Formula	Symmetry	Theory	Result
BaBi<sub>2</sub>Sb	No. 123	optB86b-vdW	cell volume 129.3 Å³; number of atoms in the cell 4
AgMg<sub>2</sub>InTe<sub>4</sub>	No. 121	r²SCAN+rVV10	unit cell volume 534.7 Å³; number of formula units Z 2; volume per atom 33.42 Å³
CoPd<sub>4</sub>Ni<sub>2</sub>Fe	No. 99	r²SCAN	unit-cell volume 105.2 Å³; number of atoms in the cell 8
B<sub>2</sub>Al<sub>2</sub>P<sub>3</sub>As	No. 156	r²SCAN+rVV10	volume of the unit cell (8 atoms) 131.9 Å³
ordered Mg<sub>0.25</sub>Zn<sub>0.75</sub>Te	No. 115	r²SCAN	volume of the conventional unit cell (8 atoms) 238.6 Å³
NbW2Mo4	Fmmm	GGA-PBEsol	volume of the unit cell (Z = 4) 439.5 Å³
CaPbTi<sub>2</sub>O<sub>6</sub>	No. 25	GGA-PBEsol	unit cell volume 125.5 Å³; number of formula units Z 1
Mg(OH)<sub>2</sub>	No. 36	r²SCAN+U+rVV10	volume of the unit cell 152.8 Å³; number of atoms in the cell 20; volume per atom 7.640 Å³
Sr<sub>2</sub>ZrSnO<sub>6</sub>	No. 87	GGA-PBE	cell volume (20 atoms) 279.6 Å³; volume per atom 13.98 Å³
TaVN2	P-6m2	r²SCAN	cell volume 38.88 Å³; number of atoms in the cell 4
Sn2Cu	C2/c	HSE	unit cell volume 266.6 Å³; number of formula units Z 4
TiNb<sub>3</sub>O<sub>6</sub>	No. 148	r²SCAN	conventional cell volume (hexagonal axes) 784.2 Å³; number of atoms in the cell 60
hexagonal ReB<sub>2</sub>	-	B3LYP	unit cell volume 55.26 Å³; number of formula units Z 2
TaFe2	Fd-3m	r²SCAN	volume of the conventional unit cell 322.1 Å³; number of formula units Z 8
ordered MoS<sub>0.5</sub>Te<sub>1.5</sub>	No. 6	r²SCAN+rVV10	cell volume (6 atoms) 146.0 Å³
ScNbNi<sub>3</sub>Pt<sub>3</sub>	No. 194	r²SCAN	volume of the conventional unit cell (16 atoms) 225.8 Å³
ZrNi<sub>4</sub>In	No. 216	SevenNet-l3i5 (machine-learned potential)	cell volume (24 atoms) 329.0 Å³; volume per atom 13.71 Å³
Sc<sub>4</sub>Te<sub>5</sub>	No. 87	r²SCAN	cell volume V 499.5 Å³; number of atoms in the cell 18; volume per atom 27.75 Å³
BiF<sub>2</sub>Cl	No. 63	r²SCAN	unit-cell volume (Z = 4) 276.0 Å³
NaCo2BiO6	P4mm, no. 99	PBE+U	unit cell volume 127.6 Å³; number of formula units Z 1
BiSeBr	Pnma	PET-OMAD-S (machine-learned potential)	volume of the conventional unit cell 359.5 Å³; number of formula units Z 4
LiVRhTl	No. 216	r²SCAN	volume of the unit cell 243.5 Å³; number of atoms in the cell 16
Ca2HfMoO6	Fm-3m	GGA-PBEsol	cell volume V 506.8 Å³; number of atoms in the cell 40; volume per atom 12.67 Å³
LaSnTaO<sub>6</sub>	No. 14	r²SCAN+rVV10	cell volume V (36 atoms) 475.6 Å³